Calculated properties

Formula & Symmetry & Functional & Result \\
\hline
Mg$_2$HgZnS$_4$ & I-42m & r²SCAN & rms displacement of S along c at 298 K 0.105 angstrom; u$_{rms}$,⊥c(S, 298 K) 0.106 angstrom \\
Ca$_4$IrPd & C2/c & r²SCAN & unscreened free-carrier plasma energy ħω_p 2.73 eV; lowest unscreened intraband plasma energy over electric-field directions 2.18 eV; first (lowest) plasmon energy 8.96 eV; LSPR quality factor −ε′/ε″ (λ = 633 nm) 0.28; absorptance averaged over the solar spectrum in the opaque limit 44 %; daylight transmission at 10 nm thickness 41 % \\